Computed values

Formula	Space group	System	Method	Remark	Result
BiAlO4	Cmmm	-	r2SCAN meta-GGA	-	low-frequency dielectric constant 14.2
La4RuBi2	#139	-	r2SCAN+rVV10	-	electric field gradient (EFG) Vzz at ruthenium nuclei -15.9 ×10²¹ V/m²; EFG asymmetry (Ru) 0.00; abs(CQ) for Ru 176 MHz; highest-frequency Ru NQR line 52.9 MHz; electric field gradient (EFG) Vzz at bismuth nuclei -15.6 ×10²¹ V/m²; EFG asymmetry (Bi) 0.00
Nb5Pt4Cu	#123	-	r2SCAN meta-GGA	-	computed E_gap 0.00 eV
Rb2BaSrCl6	#14	-	r2SCAN+rVV10	-	Rb 4p orbital occupancy per atom 6.0; DOS-weighted average of E − E_VBM over occupied Rb 4p states -8.13 eV; Ba 5p orbital occupancy per atom 6.0; DOS-weighted average of E − E_VBM over occupied Ba 5p states -9.98 eV; Cl 3p orbital occupancy per atom 5.8; DOS-weighted average of E − E_VBM over occupied Cl 3p states -0.56 eV
V2MoRu5	#42	-	r2SCAN meta-GGA	-	E_f -0.11 eV per atom
Nd12Re5C15	#189	-	r2SCAN meta-GGA	-	ħω_p 1.20 eV; rms electron group velocity at EF 2.08 ×10⁵ m/s; ρλ 78.7 ×10⁻¹⁶ Ω m²; min. plasma freq. 0.99 eV; maximum plasma frequency 1.53 eV; product of bulk resistivity and mean free path (ρ0λ) along the optimal axis 53.2 ×10⁻¹⁶ Ω m²
Be3Zn3S4Te2	P3m1	+1.5% biaxial strain in the (0001) plane	r2SCAN meta-GGA	-	E_strain 4.278 meV/atom; average in-plane stress (σxx + σyy)/2 (tensile > 0) 2.308 GPa
LiNbO2	#160	-	r2SCAN meta-GGA	signs depend on the cell's orientation	ionic contribution to the Pockels coefficient r22 -0.89 pm/V; ionic contribution to the Pockels coefficient r33 -0.31 pm/V; ionic contribution to the Pockels coefficient r51 0.06 pm/V; ionic contribution to the Pockels coefficient r13 0.03 pm/V
PtRh5Se8	#216	-	r2SCAN meta-GGA	-	computed E_gap 0.00 eV
AgCd2GaS4	#31	S vacancy defect (Vac(S)), Wyckoff position 4b at (0.23, 0.67, 0.61), most favourable chemical potential limit for the defect	r2SCAN with HSE06 band edges	further charges may be stable	formation energy at the VBM for charge state +2 -0.05 eV; formation energy at the VBM for charge state +1 1.37 eV; formation energy at the VBM for charge state 0 2.03 eV; formation energy at the VBM for charge state -1 4.44 eV; formation energy at the VBM for charge state -2 6.84 eV
cubic CoAl (110)/rhombohedral Bi2Se3 (0001) junction	-	-	r2SCAN+rVV10	-	closest atomic contact across the interface 2.31 Å; interfacial dipole -0.06 eV
La2Pt2Au	#127	-	r2SCAN meta-GGA	-	computed E_gap 0.00 eV
Sc4MgIn3	#51	-	r2SCAN meta-GGA	-	electric field gradient (EFG) Vzz at magnesium nuclei -1.20 ×10²¹ V/m²; EFG asymmetry (Mg) 0.01; abs(CQ) for Mg 5.79 MHz; highest-frequency Mg NQR line 1.74 MHz
Cs3LaNp2Te6	#12	-	r2SCAN+rVV10	-	b-axis electron effective mass 0.47 m_0; conduction-band effective mass along a 0.56 m_0; electron effective mass perpendicular to the ab plane 0.67 m_0
SrMg5Pt2	#71	-	r2SCAN meta-GGA	-	Sr-4d N(EF) per eV per Sr atom 0.89; Pt-5d N(EF) per eV per Pt atom 0.18
WO3	#221	+3.6% (111) biaxial strain	DFT (PBEsol)	-	softest optical mode frequency at q = 0 (negative if unstable) -331.6 cm⁻¹